{"formula": "ZrS", "sg": "P4/nmm", "case": "-3% biaxial strain in the (110) plane", "xc": "r2SCAN", "calculated Eg [eV]": 0.00, "measured": "unstrained ZrS (NaCl type, Fm-3m): band gap 0 eV (a metal, no gap)"}
{"formula": "Ba₃Gd₂O₅Br₂", "sg": "I4/mmm", "xc": "HSE06", "calculated Eg [eV]": 4.85}
{"formula": "Sr₂EuAsCl₃", "sg": "P4/mmm", "xc": "HSE06", "calculated Eg [eV]": 1.86}
{"formula": "CuNi₅S₈", "sg": "F4̄3m", "xc": "HSE06", "calculated Eg [eV]": 0.00}